Computed values

With r2SCAN meta-GGA, we obtain for DyAl3 (Pm-3m) an atomic volume of 18.9 Å3/atom.